Calculated properties

double perovskite Sr<sub>2</sub>CrTaO<sub>6</sub>, AFM, alternating (111) planes
functional: r2SCAN
calculated band gap: 2.65 eV

W<sub>2</sub>SnS<sub>3</sub>Se<sub>3</sub> [Cm, monoclinic], +0.8% isotropic strain within the (001) plane
functional: HSE06+D3(BJ)
calculated band gap: 0.88 eV

TiMnCoPt [Pmmm, orthorhombic]
functional: PBEsol+DMFT
calculated band gap: 0.00 eV

FrK<sub>2</sub>Ga<sub>9</sub> [I-4m2, tetragonal]
functional: HSE06
calculated band gap: 0.37 eV

Na<sub>2</sub>BaHgSb<sub>2</sub> [Pmc2<sub>1</sub>, orthorhombic]
functional: HSE06
calculated band gap: 0.10 eV

MgGe<sub>3</sub>Te<sub>4</sub> [R-3m, rhombohedral]
functional: HSE06
calculated band gap: 0.55 eV

NaAg2GaCl6 [R3]
functional: r2SCAN
calculated band gap: 2.61 eV

CuRhS<sub>2</sub> [R3m, rhombohedral]
functional: r2SCAN
calculated band gap: 0.17 eV

Ca<sub>3</sub>Ga<sub>3</sub>N<sub>5</sub> [P-1, triclinic], start: r²SCAN
functional: GW (G0W0 from r2SCAN)
calculated band gap: 3.12 eV

Sr2Au2PAs [P-6m2], (11-20) surface, 11.0 Å film
functional: r2SCAN+SOC
calculated band gap: 0.19 eV

Zn<sub>2</sub>GeTe<sub>4</sub> [I-42m, tetragonal], +1.5% strain along [100], no Poisson relaxation
functional: PBEsol
calculated band gap: 0.41 eV

Ru<sub>3</sub>Ir<sub>2</sub>Ag [P3m1, trigonal]
functional: HSE06
calculated band gap: 0.00 eV